Calculated properties

Within HSE, Pb2SiGe2C (P3m1) is found to have a transverse speed of sound in a polycrystal of 2.197 km/s and an elastic Debye temperature of 254.1 K.